First-principles data

When monoclinic WMoSSe3 [P2_1/m, #11] is calculated with vdW-DF2, the unit cell volume is 276.1 Å³ and the number of atoms in the cell is 12.